First-principles data

Q: What does HSEsol give for La₃LuCo₂Sn₅ in Cm?
A: The volume of the unit cell (22 atoms) is 533.2 Å³.

Task: estimate the PET-MAD-S 1.6 (machine-learned potential) result for Sr₂Pd in I4/mcm.
Answer: conventional cell volume (Z = 4) 401.5 Å³

Task: estimate the optPBE-vdW result for In₂AlAs₃ in Cm.
Answer: unit cell volume (12 atoms) 282.8 Å³ and volume per atom 23.57 Å³

Task: estimate the DFT (LDA) result for PbMgSnSe₃ in Imm2.
Answer: conventional cell volume 294.2 Å³, number of atoms in the cell 12 and volume per atom 24.51 Å³

Task: estimate the DFT-r2SCAN result for Rb₂ScSi₄O₁₀F in P2₁/m.
Answer: cell volume V 1058 Å³ and number of formula units Z 4

Q: What does r2SCAN+U give for Cu₂NiTeO₆ in I2₁2₁2₁?
A: The unit cell volume (80 atoms) is 871.2 Å³.

Q: What does DFT-HSE06 give for In₂Ga₂NAs₃ in Cm?
A: The volume of the conventional unit cell (16 atoms) is 350.6 Å³ and the volume per atom is 21.91 Å³.

Q: What does DFT-r2SCAN give for Ta2SiAs2 in I-4m2?
A: The cell volume V is 332.4 Å³ and the number of formula units Z is 4.

Task: estimate the DFT-r2SCAN result for ScNb₂Si₂ in P4/mbm.
Answer: volume of the conventional unit cell (Z = 2) 164.4 Å³

Task: estimate the DFT-PBE result for alpha-TiO.
Answer: cell volume V 217.9 Å³ and number of formula units Z 10

Q: What does DFT-PBEsol give for CaHgSn in P6₃mc?
A: The unit cell volume (6 atoms) is 153.0 Å³.

Q: What does DFT-r2SCAN give for BaPdGa₄ in Pmma?
A: The volume of the unit cell (Z = 2) is 260.3 Å³.

Q: What does r2SCAN+U give for Ni₂Si₄O₁₁ in P1?
A: The volume of the unit cell is 224.1 Å³ and the number of formula units Z is 1.

Q: What does DFT-HSE06 give for Li2HgO2 in I4/mmm?
A: The volume of the unit cell is 141.5 Å³ and the number of formula units Z is 2.

Q: What does PET-MAD-S 1.6 (machine-learned potential) give for HfGe in Pnma?
A: The unit-cell volume is 145.1 Å³, the number of formula units Z is 4 and the volume per atom is 18.14 Å³.

Q: What does DFT-PBE give for CeRhAl₄Si₂ in P4/mmm?
A: The unit cell volume (8 atoms) is 143.0 Å³.

Task: estimate the PET-OMAD-S (machine-learned potential) result for Y₄ZnAl₃ in P4/mmm.
Answer: cell volume V 179.6 Å³ and number of formula units Z 1

Q: What does DFT-r2SCAN give for GeF₂ in P2₁2₁2₁?
A: The conventional cell volume (12 atoms) is 195.7 Å³.

Q: What does PET-OMAD-S (machine-learned potential) give for YZn₄Ga in Cmmm?
A: The volume of the conventional unit cell (Z = 2) is 198.9 Å³.

Q: What does DFT-HSE06 give for LiMgAlF6 in P312?
A: The volume of the unit cell (9 atoms) is 89.01 Å³.

Q: What does DFT-PBEsol give for Pb3Si13 in R3m?
A: The volume of the conventional unit cell (hexagonal axes, Z = 3) is 1107 Å³ and the volume per atom is 23.05 Å³.

Task: estimate the HSEsol result for Al₂SbAs in P4̄m2.
Answer: unit-cell volume 102.0 Å³ and number of formula units Z 1

Q: What does DFT-r2SCAN give for MoAl in Fd-3m?
A: The unit-cell volume (Z = 8) is 238.2 Å³ and the volume per atom is 14.89 Å³.

Task: estimate the DFT-PBE result for BiNb₂AsS₄ in P3̄m1.
Answer: conventional cell volume (Z = 1) 166.2 Å³